First-principles data

Within r²SCAN+U, BaFe3(PO4)3 [No. 74] is found to have a K/G of 2.09, a longitudinal wave speed c_L of 6.74 km s⁻¹, a sound velocity v_T (shear mode) of 3.65 km s⁻¹, a Debye sound velocity v_D of 4.07 km s⁻¹, a Debye temperature (Θ_D) of 522 K and a minimum lattice thermal conductivity of 1.4 W/mK.
Nb2RhIr [No. 123] was studied in r2SCAN (remark: metallic, and in good metals electrons carry most of the heat), where its K/G equals 2.72, its longitudinal wave speed c_L equals 5.48 km s⁻¹, its sound velocity v_T (shear mode) equals 2.72 km s⁻¹, its Debye sound velocity v_D equals 3.05 km s⁻¹, its Debye temperature (Θ_D) equals 363 K and its minimum lattice thermal conductivity equals 0.97 W/mK.
Mn5Co6Ge [Immm] was studied in r2SCAN (remark: metallic, and in good metals electrons carry most of the heat), where its K/G equals 1.70, its longitudinal wave speed c_L equals 6.61 km s⁻¹, its sound velocity v_T (shear mode) equals 3.79 km s⁻¹, its Debye sound velocity v_D equals 4.21 km s⁻¹, its Debye temperature (Θ_D) equals 556 K and its minimum lattice thermal conductivity equals 1.6 W/mK.
Within r2SCAN, Ru2ZnSi [Cmcm] (remark: metallic, and in good metals electrons carry most of the heat) is found to have a K/G of 2.59, a longitudinal wave speed c_L of 5.89 km s⁻¹, a sound velocity v_T (shear mode) of 2.98 km s⁻¹, a Debye sound velocity v_D of 3.34 km s⁻¹, a Debye temperature (Θ_D) of 418 K and a minimum lattice thermal conductivity of 1.2 W/mK.
Within r2SCAN, Na8SnSi6O18 [No. 166] is found to have a K/G of 1.95, a longitudinal wave speed c_L of 7.77 km s⁻¹, a sound velocity v_T (shear mode) of 4.29 km s⁻¹, a Debye sound velocity v_D of 4.78 km s⁻¹, a Debye temperature (Θ_D) of 621 K and a minimum lattice thermal conductivity of 1.7 W/mK.
Within r²SCAN+rVV10, Sr5N2S2 [No. 12] is found to have a K/G of 2.02, a longitudinal wave speed c_L of 4.78 km s⁻¹, a sound velocity v_T (shear mode) of 2.61 km s⁻¹, a Debye sound velocity v_D of 2.91 km s⁻¹, a Debye temperature (Θ_D) of 297 K and a minimum lattice thermal conductivity of 0.65 W/mK.
Within r2SCAN, Sc2MnAuC [P4/mmm] (remark: metallic, and in good metals electrons carry most of the heat) is found to have a K/G of 1.53, a longitudinal wave speed c_L of 5.58 km s⁻¹, a sound velocity v_T (shear mode) of 3.30 km s⁻¹, a Debye sound velocity v_D of 3.65 km s⁻¹, a Debye temperature (Θ_D) of 432 K and a minimum lattice thermal conductivity of 1.1 W/mK.
MgPd2In [No. 63] was studied in r2SCAN (remark: metallic, and in good metals electrons carry most of the heat), where its K/G equals 3.30, its longitudinal wave speed c_L equals 4.38 km s⁻¹, its sound velocity v_T (shear mode) equals 2.03 km s⁻¹, its Debye sound velocity v_D equals 2.29 km s⁻¹, its Debye temperature (Θ_D) equals 267 K and its minimum lattice thermal conductivity equals 0.72 W/mK.
CeNI [No. 129] was studied in r²SCAN+rVV10, where its K/G equals 1.41, its longitudinal wave speed c_L equals 3.42 km s⁻¹, its sound velocity v_T (shear mode) equals 2.06 km s⁻¹, its Debye sound velocity v_D equals 2.28 km s⁻¹, its Debye temperature (Θ_D) equals 234 K and its minimum lattice thermal conductivity equals 0.50 W/mK.
Within r2SCAN, TiVGaN [No. 164] (remark: metallic, and in good metals electrons carry most of the heat) is found to have a K/G of 1.50, a longitudinal wave speed c_L of 7.45 km s⁻¹, a sound velocity v_T (shear mode) of 4.43 km s⁻¹, a Debye sound velocity v_D of 4.90 km s⁻¹, a Debye temperature (Θ_D) of 634 K and a minimum lattice thermal conductivity of 1.7 W/mK.
TiRhPdIn [I-4m2] was studied in r2SCAN (remark: metallic, and in good metals electrons carry most of the heat), where its K/G equals 3.23, its longitudinal wave speed c_L equals 5.06 km s⁻¹, its sound velocity v_T (shear mode) equals 2.37 km s⁻¹, its Debye sound velocity v_D equals 2.67 km s⁻¹, its Debye temperature (Θ_D) equals 316 K and its minimum lattice thermal conductivity equals 0.86 W/mK.
HfTiNi4Al2 [P4/mmm] was studied in r2SCAN (remark: metallic, and in good metals electrons carry most of the heat), where its K/G equals 2.60, its longitudinal wave speed c_L equals 5.74 km s⁻¹, its sound velocity v_T (shear mode) equals 2.89 km s⁻¹, its Debye sound velocity v_D equals 3.24 km s⁻¹, its Debye temperature (Θ_D) equals 409 K and its minimum lattice thermal conductivity equals 1.2 W/mK.
Within r²SCAN+rVV10, MgAl2TeSe3 [P1] is found to have a K/G of 1.90, a longitudinal wave speed c_L of 4.07 km s⁻¹, a sound velocity v_T (shear mode) of 2.26 km s⁻¹, a Debye sound velocity v_D of 2.52 km s⁻¹, a Debye temperature (Θ_D) of 250 K and a minimum lattice thermal conductivity of 0.53 W/mK.
Within r²SCAN+U, CrTiSbO6 [No. 102] is found to have a K/G of 1.95, a longitudinal wave speed c_L of 8.30 km s⁻¹, a sound velocity v_T (shear mode) of 4.58 km s⁻¹, a Debye sound velocity v_D of 5.10 km s⁻¹, a Debye temperature (Θ_D) of 689 K and a minimum lattice thermal conductivity of 2.0 W/mK.
CrVS3 [No. 11] was studied in r2SCAN, where its K/G equals 1.54, its longitudinal wave speed c_L equals 5.89 km s⁻¹, its sound velocity v_T (shear mode) equals 3.47 km s⁻¹, its Debye sound velocity v_D equals 3.85 km s⁻¹, its Debye temperature (Θ_D) equals 442 K and its minimum lattice thermal conductivity equals 1.1 W/mK.
Within r²SCAN+U, GaVMoO6 [No. 102] is found to have a K/G of 2.02, a longitudinal wave speed c_L of 8.53 km s⁻¹, a sound velocity v_T (shear mode) of 4.66 km s⁻¹, a Debye sound velocity v_D of 5.19 km s⁻¹, a Debye temperature (Θ_D) of 710 K and a minimum lattice thermal conductivity of 2.1 W/mK.
Within r²SCAN+rVV10, MgMoO4 [No. 15] is found to have a K/G of 1.37, a longitudinal wave speed c_L of 5.33 km s⁻¹, a sound velocity v_T (shear mode) of 3.24 km s⁻¹, a Debye sound velocity v_D of 3.58 km s⁻¹, a Debye temperature (Θ_D) of 471 K and a minimum lattice thermal conductivity of 1.3 W/mK.
Within r2SCAN, Mg3Ga9Al2 [No. 71] (remark: metallic, and in good metals electrons carry most of the heat) is found to have a K/G of 3.52, a longitudinal wave speed c_L of 4.16 km s⁻¹, a sound velocity v_T (shear mode) of 1.89 km s⁻¹, a Debye sound velocity v_D of 2.13 km s⁻¹, a Debye temperature (Θ_D) of 241 K and a minimum lattice thermal conductivity of 0.64 W/mK.
CaY2 [No. 139] was studied in r2SCAN (remark: metallic, and in good metals electrons carry most of the heat), where its K/G equals 1.97, its longitudinal wave speed c_L equals 3.86 km s⁻¹, its sound velocity v_T (shear mode) equals 2.12 km s⁻¹, its Debye sound velocity v_D equals 2.36 km s⁻¹, its Debye temperature (Θ_D) equals 213 K and its minimum lattice thermal conductivity equals 0.41 W/mK.
Ta4NbIn [No. 12] was studied in r2SCAN (remark: metallic, and in good metals electrons carry most of the heat), where its K/G equals 2.59, its longitudinal wave speed c_L equals 4.42 km s⁻¹, its sound velocity v_T (shear mode) equals 2.23 km s⁻¹, its Debye sound velocity v_D equals 2.50 km s⁻¹, its Debye temperature (Θ_D) equals 281 K and its minimum lattice thermal conductivity equals 0.70 W/mK.
La4MgIn3 [No. 139] was studied in r2SCAN (remark: metallic, and in good metals electrons carry most of the heat), where its K/G equals 2.28, its longitudinal wave speed c_L equals 3.46 km s⁻¹, its sound velocity v_T (shear mode) equals 1.82 km s⁻¹, its Debye sound velocity v_D equals 2.04 km s⁻¹, its Debye temperature (Θ_D) equals 193 K and its minimum lattice thermal conductivity equals 0.40 W/mK.
Within r²SCAN+rVV10, C9H12LiNO3 [No. 2] is found to have a K/G of 2.33, a longitudinal wave speed c_L of 3.79 km s⁻¹, a sound velocity v_T (shear mode) of 1.98 km s⁻¹, a Debye sound velocity v_D of 2.22 km s⁻¹, a Debye temperature (Θ_D) of 322 K and a minimum lattice thermal conductivity of 1.0 W/mK.
Y2ScZrSb4 [No. 10] was studied in r²SCAN+rVV10 (remark: metallic, and in good metals electrons carry most of the heat), where its K/G equals 1.69, its longitudinal wave speed c_L equals 4.69 km s⁻¹, its sound velocity v_T (shear mode) equals 2.70 km s⁻¹, its Debye sound velocity v_D equals 3.00 km s⁻¹, its Debye temperature (Θ_D) equals 297 K and its minimum lattice thermal conductivity equals 0.62 W/mK.
Within r2SCAN, Cu3(P2O7)2 [No. 14] is found to have a K/G of 1.11, a longitudinal wave speed c_L of 4.93 km s⁻¹, a sound velocity v_T (shear mode) of 3.15 km s⁻¹, a Debye sound velocity v_D of 3.46 km s⁻¹, a Debye temperature (Θ_D) of 447 K and a minimum lattice thermal conductivity of 1.2 W/mK.